DFT results

HfV5 (space group P2/m) by SOGGA => volume of the conventional unit cell (Z = 1) 85.69 Å³
ordered Hg₀.₂₅Mg₀.₇₅Se₀.₂₅Te₀.₇₅ (space group #38) by r²SCAN => unit-cell volume (16 atoms) 514.9 Å³, volume per atom 32.18 Å³
LaCu₃Cr₄O₁₂ (space group #204) by r2SCAN+U => volume of the conventional unit cell (40 atoms) 392.0 Å³
SrSi₄O₉ (space group #188) by r²SCAN => volume of the unit cell (28 atoms) 333.3 Å³
KCaTiBr₆ (space group #15) by r2SCAN+U+rVV10 => volume of the conventional unit cell (Z = 4) 1194 Å³
SrPtO₃ (space group #62) by r²SCAN => unit-cell volume (Z = 4) 279.0 Å³, volume per atom 13.95 Å³
ordered In₀.₅Ga₀.₅YN₂ (space group #6) by MACE-MPA-0 (machine-learned potential) => unit cell volume (8 atoms) 129.9 Å³, volume per atom 16.24 Å³
HfZr3Mo4N4 (space group I4mm) by MACE-MPA-0 (machine-learned potential) => conventional cell volume 324.6 Å³, number of formula units Z 2
NbW (space group Pm-3m) by LDA => unit cell volume 32.60 Å³, number of atoms in the cell 2
La₂CuInS₅ (space group #62) by r²SCAN => cell volume (36 atoms) 778.0 Å³
CrTi₂MoN₄ (space group #160) by PBEsol => unit-cell volume (hexagonal axes) 221.6 Å³, number of formula units Z 3
Nb3SI7 (space group P3m1) by r2SCAN+D3 => cell volume V (11 atoms) 339.2 Å³
MgCoAl₄O₈ (space group #216) by MACE-MPA-0 (machine-learned potential) => unit cell volume 545.2 Å³, number of atoms in the cell 56
BaPbTe₂ (space group #160) by r²SCAN => conventional cell volume (hexagonal axes, 12 atoms) 473.1 Å³, volume per atom 39.42 Å³
Cs₂O₆IBr (space group #8) by PBEsol => volume of the conventional unit cell 391.9 Å³, number of formula units Z 2, volume per atom 19.60 Å³
MnRuCl₆ (space group #5) by r2SCAN+rVV10 => volume of the conventional unit cell 364.0 Å³, number of formula units Z 2, volume per atom 22.75 Å³